Calculated properties

With r2SCAN+rVV10 with HSE06 band edges, we obtain for an interstitial H atom in hexagonal Ta₆O₁₃(TeO₃)₂ (P6₃/m) (in the growth environment that most promotes this defect) (remark: further charges may be stable) a formation energy at the VBM for charge state +1 of -1.95 eV and a formation energy at the VBM for charge state -1 of 5.16 eV.
With r2SCAN+rVV10 with HSE06 band edges, we obtain for Tm on the Mg site in monoclinic Mg₃Se₂S (Cc) (at (0, 0.08, 0) on Wyckoff site 4a, growth optimized to form this defect) (remark: further charges may be stable) a formation energy at the VBM for charge state +1 of -1.78 eV, a formation energy at the VBM for charge state 0 of 1.50 eV and a formation energy at the VBM for charge state -1 of 5.76 eV.